Simulation summary

compound	symmetry	system	method	remark	result
Fe8 Nb3 Zn1	R3m, rhombohedral	-	r2SCAN	-	volume 13 Å³ per atom
Mo1 O4 Ta1	I4_1md, tetragonal	temperature: 300	r²SCAN+U	-	r2SCAN+U BTE 4ph share of heat-carrying phonon scattering at room temperature 4.7 %; phonon mean free path at 50% cumulative lattice thermal conductivity at room temperature (BTE, r2SCAN+U) 83.1 nm
Cu1 O8 P3	C2/m, monoclinic	hole carriers	HSE06+SOC	The holes are so heavy that they may hop rather than move in bands, which the calculation assumes	highest power factor normalised by the relaxation time at room temperature 6.5 ×10¹⁰ W/(m K² s); highest power factor normalised by the relaxation time at 600 K 4.9 ×10¹⁰ W/(m K² s); highest power factor normalised by the relaxation time at 900 K 3.7 ×10¹⁰ W/(m K² s)
Hf5 In1 Rh6	Immm, orthorhombic	-	r2SCAN	-	plasma energy 3.47 eV; square root of the mean-square Fermi velocity 3.67 ×10⁵ m/s; ρλ 16.2 ×10⁻¹⁶ Ω m²; minimum plasma frequency 2.48 eV; maximum Drude plasma frequency 4.39 eV; product of resistivity and electron mean free path along the most favourable axis 11.0 ×10⁻¹⁶ Ω m²
RhGe/InAlAs2(001)	-	-	r2SCAN	-	interface energy 0.95 J m⁻²
F6 Li1 Pd1 Zn1	P4_2nm, tetragonal	-	r²SCAN shifted to the HSE06 gap	-	computed E_onset − Eg 0.10 eV; lowest photon energy with direct absorption coefficient α_dir ≥ 10 μm⁻¹ 4.48 eV; direct absorption coefficient at 589 nm 0.00 per μm; maximum theoretical PV efficiency for a 0.5-micrometer-thick absorber (direct absorption only) 8.2 %
Cu4 Ni2 Zr3	P-62m, hexagonal	-	r2SCAN	-	average QTAIM atomic volume of Zr 13.9 Å³; average QTAIM atomic volume of Ni 16.6 Å³; average QTAIM atomic volume of Cu 14.9 Å³
Na5Pr4Ge4O16F	I-4	-	r2SCAN	-	bulk modulus 88 GPa
glassy Ge10Sb7Te70S13	-	-	r²SCAN with HSE06's shift	a learned potential made the glass; this method failed a lab check: Tauc gap, between like materials	computed optical band gap (Tauc) 0.665 eV
NaBeAs	P63/mmc	-	r²SCAN+SOC	-	intrinsic conductivity normalised by the relaxation time τ at 900 K 0.00096 ×10¹⁸ per Ω m s
Au3 Ca2 Ga4 Mg1	P-4m2, tetragonal	-	r2SCAN	-	ε2 at 3 eV excluding the intraband (Drude) term 8.4; ε2 at 5 eV excluding the intraband (Drude) term 5.3
Pmmn Cu3Sn(100) on R-3m Sr3P2O8(0001)	-	-	r²SCAN+rVV10	this method failed a lab check: work of separation	interface separation energy 0.54 J m⁻²
MgNbPd2	P4/mmm	-	r2SCAN	-	lightness in the CIE L*a*b* color space 82; a* value -1; CIELAB b* 13; C* value in CIELAB color space 13
Ni1 Si3 Th1	Cmmm, orthorhombic	-	r2SCAN	-	D(EF) 0.29 per eV per atom
palladium(II) selenite (PdSeO3)	P2_1/m, monoclinic	Pd(3d) photoemission peak, reference: palladium, in space group 225	r2SCAN	-	initial-state contribution to the core-level shift 0.08 eV
Bi1 S2 Se1 Y4	P2/m, monoclinic	-	r2SCAN	-	wavelength at the reflectance minimum 520 nm; dip reflectance 28 %